DFT results

HSE06+D3 run on Mo2O8Tc [C2/m] finished: net moment per formula unit = 0.00 μB
r2SCAN meta-GGA run on Fe4Ni3 [I4/mmm] finished: total magnetic moment = 13.65 μB/formula unit
r2SCAN meta-GGA run on Ir3O8Pd [Cmmm] finished: total magnetic moment = 0.00 μB/formula unit
DFT (PBE) run on MnN [Fm-3m] (remark: not the ground state) finished: magnetic moment = 2.62 μB/formula unit
DFT (PBEsol) run on BIr3Sc [Pm-3m] finished: magnetic moment per formula unit = 0.00 μB
DFT (PBE) run on FeGeNb4Si2 [I4/mcm] (remark: another spin order may be lower) finished: magnetic moment = 2.23 μB per formula unit
r2SCAN meta-GGA run on F4OReSr [C2/c] finished: total spin moment per formula unit = 0.00 μB
r²SCAN+rVV10 run on PdS4SnTl2 [I4/mcm] finished: magnetic moment per formula unit = 0.00 μB
r2SCAN meta-GGA run on CaGeMn [P4/nmm] finished: magnetic moment = 0.00 μB per formula unit
r2SCAN meta-GGA run on MnNi3Sb3Ti2 [C2] (remark: the magnetic order is undecided) finished: total spin moment = 4.85 μB per formula unit
r²SCAN+rVV10 run on Bi2Te3 [C2/m] finished: magnetic moment per formula unit = 0.00 μB
DFT (PBEsol) run on matlockite-type ClNdO (remark: other calculations of this phase find no net moment) finished: total magnetic moment per formula unit = 3.0 μB
r²SCAN+rVV10 run on BaS2Sn [C2/c] finished: total magnetic moment = 0.00 μB/formula unit
rev-vdW-DF2 run on CeSi [Pnma] finished: net moment per formula unit = 0.79 μB
DD-RSH-CAM run on Br4Cs2F2Mn [I4/mmm] (remark: another spin order may be lower) finished: magnetic moment = 3.00 μB/formula unit
r²SCAN+rVV10 run on B4Mg [Pnma] finished: total magnetic moment = 0.00 μB/formula unit